Computed values

Fr3La(AsO4)2 (space group P-3m1, #164) by DFT (r2SCAN) -> electron effective mass mn* (density of states) 0.39 m₀, effective density of states in the conduction band at room temperature 6.1e+18 cm⁻³, energy distance from the lowest conduction band to the next 0.99 eV, effective mass of a hole (m*h) 14 m₀, DOS effective mass m*_DOS (holes) 18 m₀, valence band effective density of states Nv at room temperature 1.8e+21 cm⁻³
CaVSi2O6 (space group C2/c, #15) by r2SCAN+U -> electron effective mass mn* (density of states) 0.46 m₀, effective density of states in the conduction band at room temperature 7.9e+18 cm⁻³, energy of the next same-spin conduction band above the lowest conduction band 1.27 eV, effective mass of a hole (m*h) 44 m₀, DOS effective mass m*_DOS (holes) 20 m₀, valence band effective density of states Nv at room temperature 2.3e+21 cm⁻³
BaZnF4 (space group Cmc2_1, #36) by DFT (r2SCAN) -> electron effective mass mn* (density of states) 0.53 m₀, effective density of states in the conduction band at room temperature 9.7e+18 cm⁻³, energy distance from the lowest conduction band to the next 2.12 eV, effective mass of a hole (m*h) 4.6 m₀, DOS effective mass m*_DOS (holes) 15 m₀, valence band effective density of states Nv at room temperature 1.4e+21 cm⁻³
Li2CdGeCl6 (space group R3, #146) by DFT (r2SCAN) -> electron effective mass mn* (density of states) 2.5 m₀, effective density of states in the conduction band at room temperature 1e+20 cm⁻³, energy distance from the lowest conduction band to the next 0.96 eV, effective mass of a hole (m*h) 3.2 m₀, DOS effective mass m*_DOS (holes) 9.0 m₀, valence band effective density of states Nv at room temperature 6.8e+20 cm⁻³
Ba5AlRh2O11 (space group Pnma, #62) by DFT (r2SCAN) -> electron effective mass mn* (density of states) 9.9 m₀, effective density of states in the conduction band at room temperature 7.8e+20 cm⁻³, energy of the next same-spin conduction band above the lowest conduction band 0.00 eV, energy offset to the CBM of the other spin channel 2.21 eV, effective mass of a hole (m*h) 4.8 m₀, DOS effective mass m*_DOS (holes) 3.5 m₀
rock-salt CdSe by HSE06 + SOC -> electron effective mass mn* (density of states) 0.41 m₀, effective density of states in the conduction band at room temperature 6.5e+18 cm⁻³, effective mass of a hole (m*h) 0.45 m₀, DOS effective mass m*_DOS (holes) 2.0 m₀, valence band effective density of states Nv at room temperature 7e+19 cm⁻³ [lab value: CdSe (P63mc): hole mass = 0.6 m_e]
Cs3Rb2PuO6 (space group C2/m) by DFT (r2SCAN) -> electron effective mass mn* (density of states) 11 m₀, effective density of states in the conduction band at room temperature 9.4e+20 cm⁻³, energy of the next same-spin conduction band above the lowest conduction band 0.00 eV, energy offset to the CBM of the other spin channel 0.17 eV, effective mass of a hole (m*h) 2.9 m₀, DOS effective mass m*_DOS (holes) 4.1 m₀
CsNpSe2F (space group P21/m) by r2SCAN+rVV10 -> electron effective mass mn* (density of states) 20 m₀, effective density of states in the conduction band at room temperature 2.3e+21 cm⁻³, energy of the next same-spin conduction band above the lowest conduction band 0.05 eV, effective mass of a hole (m*h) 3.3 m₀, DOS effective mass m*_DOS (holes) 4.0 m₀, valence band effective density of states Nv at room temperature 2e+20 cm⁻³
YAsO4 (space group P2_1/c, #14) by DFT (r2SCAN) -> electron effective mass mn* (density of states) 0.50 m₀, effective density of states in the conduction band at room temperature 8.8e+18 cm⁻³, energy distance from the lowest conduction band to the next 0.86 eV, effective mass of a hole (m*h) 12 m₀, DOS effective mass m*_DOS (holes) 14 m₀, valence band effective density of states Nv at room temperature 1.3e+21 cm⁻³
Ca2HfZrO6 (space group P2_1/c, #14) by DFT (r2SCAN) -> electron effective mass mn* (density of states) 0.96 m₀, effective density of states in the conduction band at room temperature 2.4e+19 cm⁻³, energy distance from the lowest conduction band to the next 0.08 eV, effective mass of a hole (m*h) 1.9 m₀, DOS effective mass m*_DOS (holes) 2.7 m₀, valence band effective density of states Nv at room temperature 1.1e+20 cm⁻³
Ba2MgBiSb (space group Cmc21) by r2SCAN+rVV10 -> electron effective mass mn* (density of states) 0.46 m₀, effective density of states in the conduction band at room temperature 7.9e+18 cm⁻³, energy distance from the lowest conduction band to the next 0.69 eV, effective mass of a hole (m*h) 0.64 m₀, DOS effective mass m*_DOS (holes) 0.69 m₀, valence band effective density of states Nv at room temperature 1.4e+19 cm⁻³
RbCaIBr2 (space group P4mm, #99) by r2SCAN+rVV10 -> electron effective mass mn* (density of states) 0.37 m₀, effective density of states in the conduction band at room temperature 5.8e+18 cm⁻³, energy distance from the lowest conduction band to the next 0.28 eV, effective mass of a hole (m*h) 1.7 m₀, DOS effective mass m*_DOS (holes) 6.2 m₀, valence band effective density of states Nv at room temperature 3.8e+20 cm⁻³
Ra3Cm2MoO9 (space group P-3m1, #164) by DFT (r2SCAN) -> electron effective mass mn* (density of states) 3.6 m₀, effective density of states in the conduction band at room temperature 1.7e+20 cm⁻³, energy of the next same-spin conduction band above the lowest conduction band 0.11 eV, effective mass of a hole (m*h) 5.8 m₀, DOS effective mass m*_DOS (holes) 14 m₀, valence band effective density of states Nv at room temperature 1.3e+21 cm⁻³
Ca2TiO4 (space group Pnma, #62) by DFT (r2SCAN) -> electron effective mass mn* (density of states) 1.1 m₀, effective density of states in the conduction band at room temperature 3e+19 cm⁻³, energy distance from the lowest conduction band to the next 0.20 eV, effective mass of a hole (m*h) 3.6 m₀, DOS effective mass m*_DOS (holes) 6.1 m₀, valence band effective density of states Nv at room temperature 3.8e+20 cm⁻³
Ca2ScOsO6 (space group P2_1/c, #14) by DFT (r2SCAN) -> electron effective mass mn* (density of states) 2.2 m₀, effective density of states in the conduction band at room temperature 8e+19 cm⁻³, energy of the next same-spin conduction band above the lowest conduction band 0.36 eV, effective mass of a hole (m*h) 3.1 m₀, DOS effective mass m*_DOS (holes) 3.4 m₀, valence band effective density of states Nv at room temperature 1.6e+20 cm⁻³
CaAl4S7 (space group Pmn21) by DFT (r2SCAN) -> electron effective mass mn* (density of states) 0.90 m₀, effective density of states in the conduction band at room temperature 2.2e+19 cm⁻³, energy distance from the lowest conduction band to the next 0.06 eV, effective mass of a hole (m*h) 2.9 m₀, DOS effective mass m*_DOS (holes) 4.6 m₀, valence band effective density of states Nv at room temperature 2.5e+20 cm⁻³
Ca3BiI3 (space group Pm-3m, #221) by r2SCAN+rVV10 -> electron effective mass mn* (density of states) 1.1 m₀, effective density of states in the conduction band at room temperature 2.9e+19 cm⁻³, energy distance from the lowest conduction band to the next 0.00 eV, effective mass of a hole (m*h) 0.45 m₀, DOS effective mass m*_DOS (holes) 0.84 m₀, valence band effective density of states Nv at room temperature 1.9e+19 cm⁻³
fergusonite YNbO4 (space group C2/c) by DFT (r2SCAN) -> electron effective mass mn* (density of states) 3.6 m₀, effective density of states in the conduction band at room temperature 1.7e+20 cm⁻³, energy distance from the lowest conduction band to the next 0.00 eV, effective mass of a hole (m*h) 2.3 m₀, DOS effective mass m*_DOS (holes) 2.7 m₀, valence band effective density of states Nv at room temperature 1.1e+20 cm⁻³
Cs2NdHoO4 (space group P-3m1, #164) by DFT (r2SCAN) -> electron effective mass mn* (density of states) 1.2 m₀, effective density of states in the conduction band at room temperature 3.3e+19 cm⁻³, energy distance from the lowest conduction band to the next 0.41 eV
K2LiTl3Cl6 (space group C2/m, #12) by r2SCAN+rVV10 -> electron effective mass mn* (density of states) 0.85 m₀, effective density of states in the conduction band at room temperature 2e+19 cm⁻³, energy distance from the lowest conduction band to the next 0.47 eV, effective mass of a hole (m*h) 1.6 m₀, DOS effective mass m*_DOS (holes) 2.4 m₀, valence band effective density of states Nv at room temperature 9.1e+19 cm⁻³
PS3F (space group Pc, #7) by r2SCAN+rVV10 -> electron effective mass mn* (density of states) 2.3 m₀, effective density of states in the conduction band at room temperature 8.8e+19 cm⁻³, energy distance from the lowest conduction band to the next 0.02 eV, effective mass of a hole (m*h) 1.5 m₀, DOS effective mass m*_DOS (holes) 2.2 m₀, valence band effective density of states Nv at room temperature 8.3e+19 cm⁻³
Mg2VO2(BO3) (space group Pbam, #55) by r2SCAN+U -> electron effective mass mn* (density of states) 10 m₀, effective density of states in the conduction band at room temperature 8.1e+20 cm⁻³, energy of the next same-spin conduction band above the lowest conduction band 0.00 eV, effective mass of a hole (m*h) 11 m₀, DOS effective mass m*_DOS (holes) 12 m₀, valence band effective density of states Nv at room temperature 1e+21 cm⁻³
C2H6PONSCl2 (space group P-1, #2) by r2SCAN+rVV10 -> electron effective mass mn* (density of states) 2.3 m₀, effective density of states in the conduction band at room temperature 8.9e+19 cm⁻³, energy distance from the lowest conduction band to the next 0.14 eV, effective mass of a hole (m*h) 4.3 m₀, DOS effective mass m*_DOS (holes) 6.6 m₀, valence band effective density of states Nv at room temperature 4.3e+20 cm⁻³
CaZr(PO4)2 (space group C2/m) by DFT (r2SCAN) -> electron effective mass mn* (density of states) 2.0 m₀, effective density of states in the conduction band at room temperature 7.3e+19 cm⁻³, energy distance from the lowest conduction band to the next 0.46 eV, effective mass of a hole (m*h) 4.4 m₀, DOS effective mass m*_DOS (holes) 11 m₀, valence band effective density of states Nv at room temperature 8.7e+20 cm⁻³